[PBEsol] Li2TaNbO6 (#146), Nb_Li (q = 0) center (site 2 of 2), simulation box of 40 atoms (remark: doubtful: the moment doesn't fit the electron count, so bands are partly filled on this k-mesh): total magnetization of the cell = 1.434 μ_B, largest atomic spin magnetic moment = 0.470 μ_B
[PBE] GeSi5 (#156), (11-20) surface plane, slab thickness 3.9 Å, H-passivated: E_vac − E_CBM = 2.98 eV